DFT results

With r2SCAN, we obtain for a neutral Y vacancy defect in Y2CoNiB2N2 (P-4m2) (32 atoms/cell) an average nearest-neighbor outward relaxation at the defect site of 0.094 Å and a maximum host-atom displacement of 0.134 Å.
With r2SCAN, we obtain for a neutral Zn vacancy in CaZn4Al2 (I4/mmm) (28-atom cell) an average nearest-neighbor outward relaxation at the defect site of -0.044 Å and a maximum host-atom displacement of 0.275 Å.
Calculations on a neutral Ta-on-W antisite (site 1 of 2) in Ta3W2N5 (Amm2) (50 atoms/cell) with r2SCAN yield an average nearest-neighbor outward relaxation at the defect site of 0.003 Å and a maximum host-atom displacement of 0.015 Å.